When Ru$_5$AgCo$_4$ [No. 123] is calculated with PBEsol+DMFT, the largest lasting moment of a d shell in the paramagnet is 0.467 μB, the largest instantaneous moment of a d shell is 1.588 μB and the mass enhancement of the quasiparticles is 1.576.
We ran r2SCAN on nickel orthotellurate(0001) surface [No. 146] and found that its surface energy is 0.95 J/m².
When C$_{13}$H$_{17}$ClN$_4$O$_3$ [No. 2] is calculated with r2SCAN+rVV10, the formation energy is -0.18 eV per atom.
When MgNa$_3$HP$_2$O$_8$(010) surface [No. 2] (terminated by a half layer of NaMg, with 2 O beneath, from the bulk band edges) is calculated with HSE06, the surface electron affinity is -0.06 eV.